r2SCAN+U+rVV10 gives CeVBr₆ (C2/m) a unit cell volume (Z = 2) of 490.2 Å³.
N12 gives Pb₂CaB₂Se₆ (C2/m) a unit cell volume of 588.9 Å³ and a number of formula units Z of 2.
MACE-MPA-0 (machine-learned potential) predicts that klockmannite cupric selenide (P6₃/mmc) has a unit cell volume (Z = 6) of 247.0 Å³.
PBE+D4 gives rock-salt LaN (Fm-3m) a unit cell volume (8 atoms) of 147.7 Å³.
r2SCAN meta-GGA predicts that ScNi₃Si₂ (P6/mmm) has a unit cell volume (Z = 1) of 77.37 Å³.
DFT (PBEsol) predicts that EuFCl (P4/nmm) has a unit cell volume (Z = 2) of 111.0 Å³ and a volume per atom of 18.50 Å³.
PET-OMat-S+D3(BJ) (machine-learned potential) gives CsK₃I₂Br₂ (I4/mmm) a unit cell volume of 701.2 Å³, a number of formula units Z of 2 and a volume per atom of 43.83 Å³.
HSE06 hybrid DFT predicts that LiCuThSe₃ (Cmcm) has a unit cell volume (Z = 4) of 578.2 Å³.
r2SCAN meta-GGA gives CoRuPt2Ni6Al6 (Imm2) a unit cell volume (Z = 2) of 391.2 Å³.
r2SCAN meta-GGA predicts that Zr₂IrPd (Amm2) has a unit cell volume (8 atoms) of 148.5 Å³ and a volume per atom of 18.56 Å³.
HSE06+D3 gives SiSF₈ (Cmm2) a unit cell volume (Z = 2) of 329.6 Å³.
DFT (PBEsol) gives MoAs2 (Pa-3) a unit cell volume (Z = 4) of 236.8 Å³.
r2SCAN meta-GGA gives Ba₃H₅I (Cmcm) a unit cell volume of 790.6 Å³ and a number of formula units Z of 4.
MS2 predicts that hexagonal close-packed elemental tantalum has a unit cell volume of 36.15 Å³, a number of atoms in the cell of 2 and a volume per atom of 18.07 Å³.
r2SCAN+rVV10 predicts that Na₂Th₂Ir₅Si₅ (P4/nmm) has a unit cell volume of 531.2 Å³ and a number of formula units Z of 2.
DFT-LDA gives GaBS₂ (P6̄m2) a unit cell volume of 132.1 Å³ and a number of formula units Z of 2.
DFT (PBEsol) predicts that dibarium silicide (Fm3̄m) has a unit cell volume of 480.5 Å³ and a number of formula units Z of 4.
r2SCAN+rVV10 predicts that Sc₃Ge₆SbTe₁₂ (P1̄) has a unit cell volume of 639.5 Å³, a number of formula units Z of 1 and a volume per atom of 29.07 Å³.
r2SCAN+U gives Mg₂FeWO₆ (P1) a unit cell volume (20 atoms) of 217.0 Å³.
r2SCAN+rVV10 predicts that GaGeCO₆ (P1̄) has a unit cell volume of 833.0 Å³ and a number of atoms in the cell of 72.
r2SCAN meta-GGA gives alpha-silver vanadium trioxide a unit cell volume of 577.2 Å³ and a number of atoms in the cell of 40.
MEAM (force field) predicts that WNi₈ (I4/mmm) has a unit cell volume (Z = 2) of 204.1 Å³ and a volume per atom of 11.34 Å³.
PBE0 predicts that CaBeH₄ (Cmcm) has a unit cell volume (24 atoms) of 254.2 Å³.
r2SCAN meta-GGA predicts that Li₂Pd₃O₄ (Immm) has a unit cell volume of 199.6 Å³ and a number of formula units Z of 2.
r2SCAN meta-GGA gives MnFe (Pm-3m) a unit cell volume (Z = 1) of 25.32 Å³.
SCAN predicts that Ga₂AlPAs₂ (P3m1) has a unit cell volume of 131.3 Å³, a number of formula units Z of 1 and a volume per atom of 21.88 Å³.
r2SCAN+rVV10 predicts that KVO₂(OH) (Pm) has a unit cell volume (Z = 1) of 60.36 Å³.
DFT (PBEsol) gives LiVSe₂ (R3m) a unit cell volume (hexagonal axes) of 196.3 Å³ and a number of atoms in the cell of 12.
MACE-MPA-0 (machine-learned potential) gives Ni₄TiPbO₈ (F4̄3m) (remark: not the ground state) a unit cell volume of 634.8 Å³ and a number of formula units Z of 4.
DFT (PBEsol) predicts that stannite Cu₂HgGeS₄ (I4̄2m) has a unit cell volume of 311.4 Å³, a number of formula units Z of 2 and a volume per atom of 19.46 Å³.
WC predicts that Nb2MoO8 (Cmm2) has a unit cell volume of 306.9 Å³ and a number of atoms in the cell of 22.
r2SCAN+D3(BJ) predicts that C₈H₇SbSe₂ (P2₁) has a unit cell volume of 498.5 Å³ and a number of atoms in the cell of 36.